| Compound | Space group | Functional | Result |
|---|---|---|---|
| orthorhombic Hg2Cd2S3Se | Pmm2 | MACE-MPA-0 (machine-learned potential) | unit cell volume 221.2 Å³; number of formula units Z 1 |
| trigonal Co3Si2 | P-3m1 | DFT-r2SCAN | cell volume V 56.25 Å³; number of atoms in the cell 5; volume per atom 11.25 Å³ |